First-principles data

Ir2In3 [P-3m1] / r2SCAN / shortest Ir–In bond length: 2.72 Å
CsAcSeS [R3m] / r2SCAN+rVV10 / shortest Ac–S bond length: 3.01 Å / shortest Ac–Se bond length: 3.13 Å / shortest Cs–Se bond length: 3.59 Å
NpAgTlCl6 [P-31c] / r2SCAN+rVV10 / shortest Np–Cl bond length: 2.62 Å / shortest Ag–Cl bond length: 2.73 Å / shortest Tl–Cl bond length: 3.12 Å
Ag6BO8S [I4_1/amd] / r2SCAN / shortest S–O bond length: 1.48 Å / shortest B–O bond length: 1.49 Å / shortest Ag–O bond length: 2.15 Å
Nb2FeO6 [Pbcn] / r2SCAN+U / shortest Nb–O bond length: 1.80 Å / shortest Fe–O bond length: 2.11 Å
AlPt12Mn3 [P4/mmm] / r2SCAN / shortest Pt–Al bond length: 2.74 Å / distance between nearest platinum atoms: 2.74 Å / shortest Mn–Pt bond length: 2.76 Å
CeSrAs2 [P6_3/mmc] / r2SCAN+rVV10 / shortest Ce–As bond length: 2.93 Å / shortest Sr–As bond length: 3.18 Å
PuAcCaO6 [P-31c] / r2SCAN / shortest Pu–O bond length: 2.00 Å / shortest Ca–O bond length: 2.32 Å / shortest Ac–O bond length: 2.54 Å
PbRbCsF6 [P312] / r2SCAN / shortest Pb–F bond length: 2.08 Å / shortest Rb–F bond length: 2.78 Å / shortest Cs–F bond length: 3.03 Å
In5FeTi [P4/mmm] / r2SCAN / shortest Fe–In bond length: 2.70 Å / distance between nearest indium atoms: 3.03 Å / shortest Ti–In bond length: 3.09 Å
Li2PbNiO4 [Imma] / r2SCAN+U / shortest Ni–O bond length: 2.12 Å / shortest Pb–O bond length: 2.12 Å / shortest Li–O bond length: 2.14 Å
GdI3 [R-3] / r2SCAN+rVV10 / shortest Gd–I bond length: 3.05 Å
Pt15Mn4Zr [P4/mmm] / r2SCAN / shortest Mn–Pt bond length: 2.75 Å / distance between nearest platinum atoms: 2.76 Å / shortest Zr–Pt bond length: 2.78 Å
C5H4N2O7U [P2_1/c] / r2SCAN+rVV10 / shortest O–H bond length: 0.98 Å / shortest N–H bond length: 1.03 Å / shortest C–H bond length: 1.08 Å / shortest C–O bond length: 1.25 Å / distance between nearest nitrogen atoms: 1.32 Å / shortest C–N bond length: 1.34 Å
BaLaCuTe2S [Cmcm] / r2SCAN+rVV10 / shortest Cu–S bond length: 2.53 Å / shortest Cu–Te bond length: 2.63 Å / shortest La–S bond length: 2.88 Å / shortest Ba–S bond length: 3.23 Å
PtSeO3 [C2/m] / r2SCAN+rVV10 / shortest Se–O bond length: 1.69 Å / shortest Pt–O bond length: 2.01 Å
FrBS2 [R-3c] / r2SCAN+rVV10 / shortest B–S bond length: 1.77 Å / shortest Fr–S bond length: 3.55 Å
YMg2 [Pnma] / r2SCAN / distance between nearest magnesium atoms: 3.15 Å / shortest Y–Mg bond length: 3.15 Å
V3W3Mo2 [Immm] / r2SCAN / shortest V–W bond length: 2.65 Å / distance between nearest molybdenum atoms: 2.68 Å
In6Pt10Pd [C2/m] / r2SCAN / shortest Pt–In bond length: 2.70 Å / shortest Pd–In bond length: 2.77 Å / distance between nearest platinum atoms: 2.79 Å
BiCu3Co4O12 [Im-3] / r2SCAN+U / shortest Cu–O bond length: 1.85 Å / shortest Co–O bond length: 1.91 Å / shortest Bi–O bond length: 2.54 Å
HgRb6O4 [P6_3mc] / r2SCAN / shortest Hg–O bond length: 2.27 Å / shortest Rb–O bond length: 2.78 Å
Gd2SiO4Te [Pbcm] / r2SCAN / shortest Si–O bond length: 1.63 Å / shortest Gd–O bond length: 2.43 Å / shortest Gd–Te bond length: 3.12 Å
Re2LuBa4O12 [R-3m] / r2SCAN / shortest Re–O bond length: 1.83 Å / shortest Lu–O bond length: 2.19 Å / shortest Ba–O bond length: 2.81 Å